First-principles data

When Y5IrZn4 (P4/mmm) is calculated with r2SCAN, the energy above hull is 27 meV/atom, the cohesive energy is 3.86 eV/atom, the states at Fermi level is 0.73 per eV per atom, the unenhanced Sommerfeld coefficient is 17.3 mJ/(mol K²), the density is 6.77 g/cm³ and the formation energy with spin-orbit coupling is -0.490 eV/atom.
We ran r2SCAN+rVV10 on Tl2Mn2SbSe6 (C2/m) and found that its energy above hull is 30 meV/atom, its cohesive energy is 3.33 eV/atom, its states at Fermi level is 0.37 per eV per atom, its unenhanced Sommerfeld coefficient is 9.7 mJ/(mol K²), its density is 6.56 g/cm³ and its formation energy with spin-orbit coupling is -0.520 eV/atom.
When Sr2MgNi2 (Immm) is calculated with r2SCAN, the energy above hull is 141 meV/atom, the cohesive energy is 2.88 eV/atom, the states at Fermi level is 0.53 per eV per atom, the unenhanced Sommerfeld coefficient is 6.30 mJ/(mol K²) and the density is 4.37 g/cm³.
We ran r2SCAN+rVV10 on BaSrAs3 (Cmmm) and found that its energy above hull is 115 meV/atom, its cohesive energy is 3.68 eV/atom, its states at Fermi level is 0.40 per eV per atom, its unenhanced Sommerfeld coefficient is 4.70 mJ/(mol K²) and its density is 5.24 g/cm³.
We ran r2SCAN on Sr2Zn (Pnma) and found that its energy above hull is 44 meV/atom, its cohesive energy is 1.78 eV/atom, its states at Fermi level is 0.84 per eV per atom, its unenhanced Sommerfeld coefficient is 5.91 mJ/(mol K²) and its density is 3.56 g/cm³.
When Sc4GaTeSe2 (P2/m) is calculated with r2SCAN, the energy above hull is 66 meV/atom, the cohesive energy is 4.67 eV/atom, the states at Fermi level is 0.43 per eV per atom, the unenhanced Sommerfeld coefficient is 8.08 mJ/(mol K²), the density is 5.06 g/cm³ and the formation energy with spin-orbit coupling is -1.387 eV/atom.
When Ti2Zn2In (Cmmm) is calculated with r2SCAN, the energy above hull is 41 meV/atom, the cohesive energy is 3.18 eV/atom, the states at Fermi level is 0.41 per eV per atom, the unenhanced Sommerfeld coefficient is 4.80 mJ/(mol K²) and the density is 6.85 g/cm³.
When Sc5Zr3 (Pmm2) is calculated with r2SCAN, the energy above hull is 17 meV/atom, the cohesive energy is 4.64 eV/atom, the states at Fermi level is 0.94 per eV per atom, the unenhanced Sommerfeld coefficient is 17.68 mJ/(mol K²) and the density is 4.27 g/cm³.
We ran r2SCAN on MoCr10C3 (Fm-3m) and found that its energy above hull is 125 meV/atom, its cohesive energy is 4.42 eV/atom, its states at Fermi level is 0.53 per eV per atom, its unenhanced Sommerfeld coefficient is 17.4 mJ/(mol K²) and its density is 6.92 g/cm³.
We ran r2SCAN on Nb5GaSb2 (I4/mcm) and found that its energy above hull is 9 meV/atom, its cohesive energy is 5.40 eV/atom, its states at Fermi level is 0.45 per eV per atom, its unenhanced Sommerfeld coefficient is 8.40 mJ/(mol K²), its density is 8.84 g/cm³ and its formation energy with spin-orbit coupling is -0.390 eV/atom.
We ran r2SCAN on ZrTiMoCu (F-43m) and found that its energy above hull is 92 meV/atom, its cohesive energy is 5.03 eV/atom, its states at Fermi level is 0.74 per eV per atom, its unenhanced Sommerfeld coefficient is 7.00 mJ/(mol K²) and its density is 7.55 g/cm³.
When TbPtIn (P-62m) is calculated with r2SCAN (remark: 4f levels left out), the energy above hull is 0.0 meV/atom, the states at Fermi level is 0.81 per eV per atom, the unenhanced Sommerfeld coefficient is 5.73 mJ/(mol K²), the density is 11.96 g/cm³ and the formation energy with spin-orbit coupling is -1.131 eV/atom.